{"formula": "orthorhombic manganese(II) fluoride (MnF2)", "sg": "Pbcn", "xc": "r²SCAN+U (on a learned potential's structures, which DFT didn't relax again where its forces were small, with any size correction from that potential's own relaxations)", "V_F hopping barrier E_mig for the easiest percolating pathway [eV]": 0.39}